Simulation summary

Calculations on CdBeS2 in Pna21 with r²SCAN yield a K/G of 2.21, a longitudinal elastic wave velocity (v_l) of 5.51 km/s, a transverse sound velocity of 2.93 km/s, an average sound velocity of 3.27 km/s, a θ_Debye of 364 K and a lower limit of lattice thermal conductivity of 0.88 W/m-K.